| Formula | Space group | Case | Theory | Result |
|---|---|---|---|---|
| Ag$_2$BiGaTe$_4$ | I-4, tetragonal | - | DFT (PBEsol) | lowest Γ-point phonon frequency excluding acoustic modes (imaginary reported as negative) 23.05 cm⁻¹ |
| Nb$_3$Pd$_2$ | I4/mmm, tetragonal | - | PET-OMat-S (machine-learned potential) | lowest Γ-point phonon frequency excluding acoustic modes (imaginary reported as negative) 75.63 cm⁻¹ |
| Zn$_3$NCl$_2$I | Pm, monoclinic | - | DFT (PBEsol) | lowest Γ-point phonon frequency excluding acoustic modes (imaginary reported as negative) 56.10 cm⁻¹; average high-frequency dielectric constant 4.768; orientationally averaged refractive index in the long-wavelength limit 2.184 |
| SrIrGe$_2$ | R-3m, rhombohedral | - | PET-OMAD-S (machine-learned potential) | lowest Γ-point phonon frequency excluding acoustic modes (imaginary reported as negative) 68.97 cm⁻¹ |
| Ag$_3$CuIn$_2$ | Pm, monoclinic | strained +2.25% in shear between [001] and [010] | DFT (r2SCAN) | lowest Γ-point phonon frequency excluding acoustic modes (imaginary reported as negative) 56.06 cm⁻¹ |
| CsH2N | Cm | +2% biaxial strain in the (100) plane | DFT (r2SCAN) | lowest Γ-point phonon frequency excluding acoustic modes (imaginary reported as negative) 45.45 cm⁻¹; average high-frequency dielectric constant 2.656; orientationally averaged refractive index in the long-wavelength limit 1.630 |
| LiFeF6 | R-3 | +5.4% shear strain between [0001] and [11-20] | DFT (PBEsol) | lowest Γ-point phonon frequency excluding acoustic modes (imaginary reported as negative) 77.63 cm⁻¹ |
| K$_2$GeH$_6$ | P-3m1, trigonal | - | DFT (r2SCAN) | lowest Γ-point phonon frequency excluding acoustic modes (imaginary reported as negative) 111.7 cm⁻¹; average high-frequency dielectric constant 3.358; orientationally averaged refractive index in the long-wavelength limit 1.833 |
| 2H-silicon | - | biaxially strained by -2% in the (11-20) plane | PET-OMAD-S (machine-learned potential) | lowest Γ-point phonon frequency excluding acoustic modes (imaginary reported as negative) 66.87 cm⁻¹ |
| Ca$_4$TeSeF$_4$ | Cmmm, orthorhombic | - | DFT (r2SCAN) | lowest Γ-point phonon frequency excluding acoustic modes (imaginary reported as negative) 79.33 cm⁻¹ |
| KAgC$_2$ | P4/mmm, tetragonal | - | DFT (PBEsol) | lowest Γ-point phonon frequency excluding acoustic modes (imaginary reported as negative) 62.74 cm⁻¹ |
| InGa$_2$N$_2$As | P3m1, trigonal | (10-10) in-plane biaxial strain of +3.6%, no out-of-plane cell relaxation | DFT (PBEsol) | lowest Γ-point phonon frequency excluding acoustic modes (imaginary reported as negative) 60.93 cm⁻¹ |
| NiHgF$_6$ | R-3, rhombohedral | - | PET-OMat-S (machine-learned potential) | lowest Γ-point phonon frequency excluding acoustic modes (imaginary reported as negative) 81.80 cm⁻¹ |
| Ti$_3$MoCu$_2$ | P-3m1, trigonal | - | DFT (PBEsol) | lowest Γ-point phonon frequency excluding acoustic modes (imaginary reported as negative) 90.79 cm⁻¹; ab-plane electron-phonon resistivity at 300 K 39.75 micro-ohm cm; 300 K lattice-scattering resistivity along c 41.10 micro-ohm cm; λ$_e$-ph 0.501; electronic mean free path at T = 300 K 2.597 nm |
| CaCo$_2$Si$_2$ | I4/mmm, tetragonal | uniaxial strain ∥ [110]: +2% | DFT (PBEsol) | lowest Γ-point phonon frequency excluding acoustic modes (imaginary reported as negative) 204.5 cm⁻¹ |
| ZrAgNi$_4$ | F-43m, cubic | - | DFT (PBEsol) | lowest Γ-point phonon frequency excluding acoustic modes (imaginary reported as negative) 135.2 cm⁻¹ |
| TiNiCuAl | F-43m, cubic | biaxially strained by -0.5% in the (001) plane | EAM (force field) | lowest Γ-point phonon frequency excluding acoustic modes (imaginary reported as negative) 161.2 cm⁻¹ |
| InNbF$_6$ | Fm-3m, cubic | - | hybrid DFT (HSE06) | lowest Γ-point phonon frequency excluding acoustic modes (imaginary reported as negative) 16.67 cm⁻¹ |
| LiMgCuSn | F-43m | - | PET-OMAD-S (machine-learned potential) | lowest Γ-point phonon frequency excluding acoustic modes (imaginary reported as negative) 123.8 cm⁻¹ |
| Zn$_2$GeTe$_4$ | I-42m, tetragonal | uniaxial strain ∥ [100]: +1.5% | DFT (r2SCAN) | lowest Γ-point phonon frequency excluding acoustic modes (imaginary reported as negative) 56.02 cm⁻¹ |
| SrRhO$_6$Br | P312, trigonal | - | SevenNet-0+D3(BJ) (machine-learned potential) | lowest Γ-point phonon frequency excluding acoustic modes (imaginary reported as negative) 104.8 cm⁻¹ |
| In$_2$Al$_4$N$_5$P | P3m1, trigonal | - | hybrid DFT (HSE06) | lowest Γ-point phonon frequency excluding acoustic modes (imaginary reported as negative) 51.46 cm⁻¹ |
| InAl$_3$P$_3$Sb | P3m1, trigonal | fixed InGa$_3$P$_3$Sb cell | hybrid DFT (HSE06) | lowest Γ-point phonon frequency excluding acoustic modes (imaginary reported as negative) 51.07 cm⁻¹ |
| GaAl2BAs4 | P3m1 | - | DFT (r2SCAN) | lowest Γ-point phonon frequency excluding acoustic modes (imaginary reported as negative) 58.06 cm⁻¹ |
| V$_5$Al | Cmmm, orthorhombic | - | hybrid DFT (HSE06) | lowest Γ-point phonon frequency excluding acoustic modes (imaginary reported as negative) 160.0 cm⁻¹ |
| Zn$_3$Se$_2$Te | Imm2, orthorhombic | biaxially strained by +1.5% in the (001) plane | DFT (PBEsol) | lowest Γ-point phonon frequency excluding acoustic modes (imaginary reported as negative) 59.14 cm⁻¹ |
| BaSr$_3$Ti$_4$O$_{12}$ | P4/mmm, tetragonal | - | DFT (r2SCAN) | lowest Γ-point phonon frequency excluding acoustic modes (imaginary reported as negative) -135.4 cm⁻¹; average high-frequency dielectric constant 5.741; orientationally averaged refractive index in the long-wavelength limit 2.396; optical birefringence (extraordinary minus ordinary) 0.002 |
| CuNiGe$_3$O$_8$ | Cm, monoclinic | biaxially strained by -0.75% in the (100) plane | DFT (PBEsol) | lowest Γ-point phonon frequency excluding acoustic modes (imaginary reported as negative) 150.3 cm⁻¹ |
| 8H-ZnS | P63mc | - | hybrid DFT (HSE06) | lowest Γ-point phonon frequency excluding acoustic modes (imaginary reported as negative) 33.82 cm⁻¹ |
| RuPt | P4/mmm, tetragonal | strained +1.8% in shear between [100] and [001] | DFT (LDA) | lowest Γ-point phonon frequency excluding acoustic modes (imaginary reported as negative) 163.3 cm⁻¹ |
| ordered Mn$_2$Ga$_{0.5}$Al$_{0.5}$ | Cmmm, orthorhombic | biaxially strained by -1.2% in the (001) plane | DFT (PBEsol) | lowest Γ-point phonon frequency excluding acoustic modes (imaginary reported as negative) 204.7 cm⁻¹ |
| HfRuCu4 | F-43m | - | PET-OMat-S (machine-learned potential) | lowest Γ-point phonon frequency excluding acoustic modes (imaginary reported as negative) 112.1 cm⁻¹ |